First-principles data

r2SCAN+rVV10 run on C₈H₁₂MgN₂O₈ (001) surface (#14), terminated by half a layer of O over H, 2 H, O, C, CHO, CH₂N, MgC₂O₂, CH₂N, CHO, C, O, 2 H, H, 2 O and H finished: E − E_VBM of occupied surface states = 0.63 eV, directionally averaged tensile surface stress = 0.2 N/m
r2SCAN with HSE06 band edges run on CaSn(BO₃)₂ (#148), beryllium dopant on a boron site, at the allowed chemical potentials that minimize its formation energy finished: charge-state +2 formation energy (E_F at the VB maximum) = 1.05 eV, charge-state 0 formation energy (E_F at the VB maximum) = 2.00 eV, charge-state -1 formation energy (E_F at the VB maximum) = 3.95 eV
r2SCAN+rVV10 run on RbK₂InCl₆ (#146) finished: ΔH_f = -1.97 eV per atom
PBE0 run on Cs3RbAg2P2 (Pm) finished: computed width of the largest electronic gap close to E_F = 2.334 eV, computed HOMO-LUMO energy gap ΔE_HL = 2.334 eV
strained cells' levels (r2SCAN, without spin-orbit coupling) run on CsLuZnTe₃ (#63) finished: conduction-band deformation potential = 1.9 eV
r2SCAN with HSE06 band edges run on cubic Zn₂Ti₃O₈, dysprosium dopant on a zinc site (remark: further charges may be stable) finished: zero-phonon energy for hole capture at a centre of charge 0 = 4.20 eV, relaxation energy for hole capture in charge state 0 = 0.78 eV, ⟨ħω⟩ (h⁺ capture, initial q = 0) = 77 meV, lower bound on the electron–phonon coupling strength (Huang–Rhys S) for hole capture at defect charge 0 = 10.1, ΔE_b (classical, nonradiative hole capture, q = 0) = 3.76 eV, PL band maximum ħω_max for radiative capture of a VBM hole in charge state 0 = 3.42 eV
r2SCAN+rVV10 run on SnGeTe2 (Pnma) finished: hole effective mass along the c axis = 0.41 m0, a-axis hole mass m_h,a = 0.64 m0, hole mass along the b-axis = 0.93 m0
hybrid DFT (HSE06) run on Pr₄V₅Si₄O₂₂ (#2) (remark: 4f levels left out) finished: computed electronic band gap = 1.31 eV